Simulation summary

Compound; Space group; System; Theory; Remark; Result
Ba0.5Pb0.5Hf0.75Sn0.25O3/Sr0.5Pb0.5SnO3 on NdScO3(001); -; -; a dielectric-dependent hybrid + spin-orbit coupling; -; "valence band offset E_v(first layer) − E_v(second layer) -0.073 eV; theoretical energy gap of the first layer 4.142 eV; theoretical energy gap of the second layer 3.345 eV"
Ag₇Al; Fm3̄m; -; DFT (r2SCAN); -; "shear modulus G 33.5 GPa; modulus of elasticity 91.0 GPa; negative ratio of transverse to axial strain 0.36; volumetric mass density 9.56 g/cm3; bulk modulus of elasticity 108 GPa; Ranganathan–Ostoja-Starzewski anisotropy index 1.4"
Ni6Pt5Ga; Immm; -; DFT (r2SCAN); -; "shortest Ni–Pt bond length 2.57 Å; shortest Pt–Ga bond length 2.60 Å"
FeCo₂; P3̄m1; -; DFT (r2SCAN); -; "PDOS(E_F) of iron 3d orbitals per eV per atom of Fe 0.58; PDOS(E_F) of cobalt 3d orbitals per eV per atom of Co 0.78"
MnNi15Ge4; P4/mmm; -; DFT (r2SCAN); -; "mean net atomic charge of Mn from Bader analysis 0.70 e; mean net atomic charge of Ni from Bader analysis -0.10 e; mean net atomic charge of Ge from Bader analysis 0.21 e"
Fd-3m MgAl2O4(100) on Im-3m Fe(100); -; -; r²SCAN+rVV10; this method missed its lab check; out-of-plane ε_∞ of the film 2.94
perovskite GdScO₃(001)/cubic CdTe(110) junction; -; -; r²SCAN+rVV10; -; "work of separation W_sep 0.626 J m⁻²; minimum atom–atom distance between film and substrate 2.22 Å; interface dipole -0.743 eV"
Y2MgMnO6; C2/m; (31-1) surface, ending in 2 O over O, from the bulk band edges; r²SCAN+U; -; CBM depth below vacuum 3.69 eV